First-principles data

r²SCAN predicts that FrLuSe2 (P6_3/mmc) has a volume of the conventional unit cell of 256.2 Å³ and a number of formula units Z of 2. r2SCAN+rVV10 predicts that In2CdF4 (I4/mmm) has a volume of the conventional unit cell of 255.8 Å³, a number of atoms in the cell of 14 and a volume per atom of 18.27 Å³. r²SCAN predicts that AmAgZnP2 (P3m1) has a volume of the conventional unit cell of 98.60 Å³ and a number of atoms in the cell of 5. r²SCAN gives Zn3CdHg6S4Te6 (Pm) a volume of the conventional unit cell of 589.1 Å³ and a number of formula units Z of 1. rigid-ion Morse (force field) predicts that ZrO2 (zirconia) (Pnma) has a volume of the conventional unit cell of 264.5 Å³ and a number of atoms in the cell of 12. r2SCAN+rVV10 predicts that MgScZr (P4/nmm) has a volume of the conventional unit cell of 139.2 Å³ and a number of atoms in the cell of 6. r²SCAN gives Tb3O4F (C2/m) a volume of the conventional unit cell of 1312 Å³ and a number of formula units Z of 12. HSE06+D3 predicts that C2H10N2OSe3W (P2_1/c) has a volume of the conventional unit cell of 948.4 Å³ and a number of formula units Z of 4. r2SCAN+rVV10 gives Y2ZrGeSe6 (P2/c) a volume of the conventional unit cell of 1098 Å³, a number of atoms in the cell of 40 and a volume per atom of 27.45 Å³. r2SCAN+D4 gives Li4Cu(C6H4O3N)4(OH)·3H2O (P1) a volume of the conventional unit cell (Z = 1) of 689.8 Å³ and a volume per atom of 9.580 Å³. PET-OMat-S (machine-learned potential) gives VB2 (vanadium diboride) (R-3m) a volume of the conventional unit cell (hexagonal axes, 18 atoms) of 150.9 Å³ and a volume per atom of 8.381 Å³. rVV10 gives Li2CuPb (F-43m) a volume of the conventional unit cell (Z = 4) of 277.6 Å³.